Computed values

- calcium iridium silver carbide (Ca₂IrAgC) (P4/mmm): vdW-DF-cx cell volume (Z = 1) 97.74 Å³
- zirconium trisulfide (P2₁/m): GFN1-xTB (tight binding) (remark: doubtful: it relaxed to a cell whose proportions differ from the given one's by over 8%) cell volume 151.5 Å³, number of formula units Z 2
- calcium titanate (R3c): DFT-r2SCAN cell volume (hexagonal axes, Z = 6) 340.2 Å³
- silver gold sulfide (AgAuS) (Cmcm): MACE-MPA-0+D3(BJ) (machine-learned potential) cell volume (Z = 4) 236.1 Å³, volume per atom 19.68 Å³
- Sc₂Co₃Ga intermetallic (R-3m): DFT-r2SCAN cell volume (hexagonal axes) 262.3 Å³, number of atoms in the cell 18, volume per atom 14.57 Å³
- K₂IBr₃ (C2/m): PET-OMAD-S (machine-learned potential) cell volume (12 atoms) 478.3 Å³
- Au (Fm-3m): DFT-PBEsol cell volume (4 atoms) 68.04 Å³
- tantalum (I4/mmm): PET-OMat-S (machine-learned potential) cell volume 37.33 Å³, number of atoms in the cell 2
- gadolinium copper oxide (Gd₃CuO₆) (P-1): LDA+U cell volume (10 atoms) 128.0 Å³, volume per atom 12.80 Å³
- Pd2Ge (Pnma): DFT-PBEsol cell volume (Z = 4) 178.3 Å³
- Sr₆AgIn₃ intermetallic (P2₁/m): DFT-r2SCAN cell volume 709.6 Å³, number of atoms in the cell 20
- zinc indium antimonide (Zn₂InSb₂) (I4/mmm): r2SCAN+rVV10 cell volume 245.2 Å³, number of formula units Z 2
- titanium sulfide (Ti₇S₈) (Amm2): DFT-PBEsol cell volume (Z = 2) 443.7 Å³
- Al₂W₅ intermetallic (R-3m): DFT-HSE06 cell volume (hexagonal axes, Z = 3) 327.4 Å³, volume per atom 15.59 Å³
- Ta5W4Cu (P4/mmm): DFT-PBEsol cell volume 161.8 Å³, number of atoms in the cell 10
- potassium gold bromide (KAuBr₂) (P6₃/mmc): PET-MAD-S 1.6 (machine-learned potential) cell volume (Z = 2) 345.9 Å³
- LaCuSiTe₄ (Ama2): r2SCAN+rVV10 cell volume 836.6 Å³, number of atoms in the cell 28
- Zn₂CdInGa₂ intermetallic (P4mm): r2SCAN+D3(BJ)-ATM cell volume 112.5 Å³, number of atoms in the cell 6
- zinc bromide (I4₁/acd): vdW-DF2 cell volume 3083 Å³, number of formula units Z 32
- cesium neodymium gadolinium sulfide (Cs₂NdGdS₄) (P-3m1): r2SCAN+rVV10 cell volume (8 atoms) 240.0 Å³
- sulfuric acid (C2/c): r2SCAN+rVV10 cell volume (28 atoms) 290.4 Å³
- sodium lithium zinc sulfide (NaLiZnS₂) (P3m1): PET-OMat-S (machine-learned potential) cell volume 93.73 Å³, number of formula units Z 1
- Ta₆AuIn intermetallic (P4/mmm): DFT-r2SCAN cell volume (8 atoms) 145.7 Å³
- Al₂SiO₅ (C2/c): DFT-HSE06 cell volume 268.5 Å³, number of formula units Z 4
- MgZn3O4 (Amm2): PET-MAD-S 1.6+D3(BJ) (machine-learned potential) cell volume 186.8 Å³, number of atoms in the cell 16
- Ti₅MoCu₂ intermetallic (I4/mmm): DFT-PBE cell volume 248.5 Å³, number of formula units Z 2
- Na2Cd3Cl8 (R-3m): DFT-r2SCAN cell volume (hexagonal axes, Z = 3) 1013 Å³
- molybdenum palladium phosphide (Mo₄PdP₅) (P6₃/mmc): DFT-r2SCAN cell volume (20 atoms) 292.8 Å³
- Sc₃NiGa₂Al₃ intermetallic (P-62m): SCAN cell volume (Z = 1) 151.7 Å³
- Pt₅InAl₄ intermetallic (P4/mmm): TM cell volume 149.2 Å³, number of formula units Z 1, volume per atom 14.92 Å³
- KNa₃InGa₃BiSb₁₅ (Pm): r2SCAN+rVV10 cell volume (Z = 1) 754.6 Å³
- BaSrZr2O6 (P4/mmm): MACE-MPA-0 (machine-learned potential) cell volume 151.0 Å³, number of atoms in the cell 10